DFT results

Task: estimate the PBE result for Al(OH)F2 (space group I41/amd).
Answer: unit-cell volume 488.0 Å³ and number of formula units Z 8

Task: estimate the PBEsol result for Ga$_{2}$AsSb (space group No. 156).
Answer: volume of the unit cell 104.1 Å³, number of formula units Z 1 and volume per atom 26.02 Å³

Q: What does BEEF-vdW give for In$_{3}$Sc$_{4}$N$_{7}$ (space group No. 160)?
A: The cell volume (hexagonal axes) is 514.1 Å³ and the number of formula units Z is 3.

Q: What does HSE06 give for AuCuCs$_{2}$O$_{4}$ (space group No. 38)?
A: The unit cell volume is 378.8 Å³ and the number of atoms in the cell is 16.

Q: What does PBEsol give for hcp Co (space group No. 194)?
A: The unit cell volume (2 atoms) is 20.73 Å³.

Task: estimate the PET-OMAD-S (machine-learned potential) result for ZnCdSnTe$_{3}$ (space group No. 156).
Answer: conventional cell volume (Z = 1) 209.4 Å³ and volume per atom 34.89 Å³

Task: estimate the HSE06 result for Ca2AgZn3 (space group R-3m).
Answer: conventional cell volume (hexagonal axes) 382.2 Å³, number of atoms in the cell 18 and volume per atom 21.23 Å³

Q: What does HSE06 give for Rh2Ir3Pt3 (space group C222)?
A: The unit cell volume is 227.8 Å³, the number of atoms in the cell is 16 and the volume per atom is 14.24 Å³.

Task: estimate the PET-OMat-S (machine-learned potential) result for GaInCr$_{8}$ (space group No. 83).
Answer: cell volume V 126.7 Å³ and number of atoms in the cell 10

Q: What does r²SCAN+rVV10 give for FeTe2Tl (space group I-42d)?
A: The conventional cell volume is 515.4 Å³ and the number of atoms in the cell is 16.

Q: What does PBEsol give for Ir$_{3}$ThB$_{2}$ (space group No. 191)?
A: The unit cell volume (Z = 1) is 82.08 Å³ and the volume per atom is 13.68 Å³.

Q: What does PBEsol give for Au3Cu4 (space group Imm2)?
A: The unit cell volume (Z = 2) is 193.7 Å³.

Q: What does PBE give for MgSrI$_{4}$ (space group No. 166)?
A: The unit-cell volume (hexagonal axes) is 721.3 Å³ and the number of atoms in the cell is 18.

Q: What does PBEsol give for L12 Ir$_{3}$U?
A: The volume of the conventional unit cell (Z = 1) is 64.05 Å³.

Task: estimate the r²SCAN result for Gd$_{2}$BaO$_{4}$ (space group No. 227).
Answer: unit cell volume (Z = 8) 1026 Å³

Task: estimate the r²SCAN+rVV10 result for Re4As5S4 (space group F-43m).
Answer: unit cell volume (Z = 4) 969.3 Å³ and volume per atom 18.64 Å³

Task: estimate the LDA result for TiSi (space group Cmcm).
Answer: unit-cell volume (8 atoms) 113.3 Å³

Task: estimate the r²SCAN result for Ni$_{2}$GeO$_{4}$ (space group No. 227).
Answer: unit cell volume (Z = 8) 555.8 Å³

Q: What does SevenNet-l3i5 (machine-learned potential) give for CaNiN (space group P42/mmc)?
A: The volume of the unit cell is 89.19 Å³, the number of formula units Z is 2 and the volume per atom is 14.87 Å³.

Q: What does r²SCAN give for NbZrO$_{4}$F (space group No. 17)?
A: The cell volume is 186.6 Å³, the number of formula units Z is 2 and the volume per atom is 13.33 Å³.

Q: What does PBEsol give for AgCaBa$_{4}$ (space group No. 123)?
A: The unit cell volume is 277.3 Å³ and the number of atoms in the cell is 6.

Task: estimate the PBEsol result for NbMn$_{2}$TiO$_{8}$ (space group No. 65) (remark: not the ground state).
Answer: volume of the unit cell (Z = 2) 242.7 Å³

Task: estimate the r²SCAN result for YGeS (space group No. 129).
Answer: unit cell volume 125.6 Å³ and number of atoms in the cell 6

Task: estimate the PBEsol result for CdRbBr$_{3}$ (space group No. 221).
Answer: unit-cell volume (Z = 1) 161.9 Å³ and volume per atom 32.38 Å³

Q: What does r²SCAN give for KAuF4 (space group I4/mcm)?
A: The volume of the unit cell is 409.0 Å³ and the number of formula units Z is 4.

Q: What does r²SCAN+U give for LaCrO4 (space group P6_222)?
A: The cell volume (Z = 3) is 315.0 Å³ and the volume per atom is 17.50 Å³.

Q: What does HSE06 give for NaAlHfO4 (space group I-4)?
A: The unit cell volume (Z = 2) is 229.2 Å³.

Q: What does LDA give for In$_{2}$MgSe$_{4}$ (space group No. 111)?
A: The volume of the unit cell is 188.4 Å³, the number of formula units Z is 1 and the volume per atom is 26.91 Å³.

Task: estimate the MACE-MPA-0+D3(BJ) (machine-learned potential) result for Al$_{2}$GaN$_{3}$ (space group No. 186).
Answer: conventional cell volume (Z = 2) 129.4 Å³

Task: estimate the HSE06+D3 result for IrSi$_{4}$O$_{10}$ (space group No. 130).
Answer: cell volume V (60 atoms) 847.0 Å³ and volume per atom 14.12 Å³

Task: estimate the r²SCAN+rVV10 result for Ta$_{2}$Hg$_{2}$O$_{7}$ pyrochlore.
Answer: volume of the unit cell (88 atoms) 1141 Å³

Q: What does r²SCAN give for NpLaK$_{2}$O$_{6}$ (space group No. 225)?
A: The conventional cell volume is 678.4 Å³ and the number of atoms in the cell is 40.